Computed values

Calculations on Cd2GeSiP4 in I-4 with AMSET without the carriers' screening of phonons (r²SCAN's bands fitted to HSE06's, with spin-orbit coupling) yield a mobility of holes at 600 K by AMSET of 58 cm²/(V s), a peak power factor with holes at 600 K by AMSET of 29.1 μW/(cm K²), a Seebeck coefficient with 10¹⁹ holes per cm³ at 600 K by AMSET of 392 μV/K, a peak figure of merit with holes at 600 K for an assumed lattice of 0.86, a mobility of holes at 600 K by AMSET along the second-best axis of 52 cm²/(V s) and a rate at which polar phonons scatter holes in the pure crystal at 600 K of 49.7 per ps.

Calculations on 2H-SnS2 with AMSET without the carriers' screening of phonons (r²SCAN's bands fitted to HSE06's, with spin-orbit coupling) yield a mobility of holes at 600 K by AMSET of 6 cm²/(V s), a Seebeck coefficient with 10¹⁹ holes per cm³ at 600 K by AMSET of 485 μV/K, a mobility of holes at 600 K by AMSET along the second-best axis of 2 cm²/(V s), a rate at which polar phonons scatter holes in the pure crystal at 600 K of 255.2 per ps, a share of polar phonons in the pure crystal's scattering of holes at 600 K of 83 % and a ratio of the best axis's peak power factor with holes at 600 K by AMSET to the worst axis's at that doping of 2.0.

Calculations on RuTeSe in P2_13 (temperature: 600, carriers: holes, doping: 19) with AMSET, without screening, in r²SCAN with spin-orbit coupling yield a mobility of holes at 600 K by AMSET of 7 cm²/(V s) and a Seebeck coefficient with 10¹⁹ holes per cm³ at 600 K by AMSET of 657 μV/K.

With AMSET without the carriers' screening of phonons (r²SCAN's bands fitted to HSE06's, with spin-orbit coupling), we obtain for RuSi2 in Cmce a mobility of holes at 600 K by AMSET of 247 cm²/(V s), a peak power factor with holes at 600 K by AMSET of 8.8 μW/(cm K²), a Seebeck coefficient with 10¹⁹ holes per cm³ at 600 K by AMSET of 175 μV/K, a peak figure of merit with holes at 600 K for an assumed lattice of 0.40, a mobility of holes at 600 K by AMSET along the second-best axis of 247 cm²/(V s) and a rate at which polar phonons scatter holes in the pure crystal at 600 K of 30.9 per ps.

With AMSET without the carriers' screening of phonons (r²SCAN's bands fitted to HSE06's, with spin-orbit coupling), we obtain for Zn2SnGeP4 in I-4 a mobility of holes at 600 K by AMSET of 91 cm²/(V s), a peak power factor with holes at 600 K by AMSET of 56.7 μW/(cm K²), a Seebeck coefficient with 10¹⁹ holes per cm³ at 600 K by AMSET of 429 μV/K, a peak figure of merit with holes at 600 K for an assumed lattice of 1.43, a mobility of holes at 600 K by AMSET along the second-best axis of 88 cm²/(V s) and a rate at which polar phonons scatter holes in the pure crystal at 600 K of 34.2 per ps.